Simulation summary

| Formula | Symmetry | Functional | Result |
|---|---|---|---|
| CuSi2N3 | Cmc2_1 | HSE06 | theoretical lowest direct bandgap 3.82 eV |
| Tutton salt K2Cu(SO4)2·6H2O | - | r2SCAN+U | theoretical lowest direct bandgap 2.71 eV |
| C10H16O5 | P1 | HSE06 | theoretical lowest direct bandgap 7.22 eV; theoretical band gap in the presence of spin-orbit coupling 7.07 eV |
| InAsTe3 | R3m | HSEsol | theoretical lowest direct bandgap 1.16 eV; theoretical band gap in the presence of spin-orbit coupling 0.20 eV; crystallographic density Dx 6.57 g/cm³; energy relative to competing phases 52 meV atom⁻¹ |
| CsLiB2C14 | Amm2 | r2SCAN | theoretical lowest direct bandgap 0.06 eV |
| C22H30MgO10 | P-1 | r2SCAN+rVV10 | theoretical lowest direct bandgap 3.44 eV |
| Mo2Mg4O9 | C2/c | HSE06 | theoretical lowest direct bandgap 1.91 eV |
| AuCoO2 | R-3m | HSE06 | theoretical lowest direct bandgap 2.43 eV |